Calculated properties

When ScPtCo2 (P4/mmm) is calculated with DFT-PBEsol (remark: doubtful: it relaxed to a cell whose proportions differ from the given one's by over 8%), the volume of the conventional unit cell is 53.87 Å³ and the number of formula units Z is 1.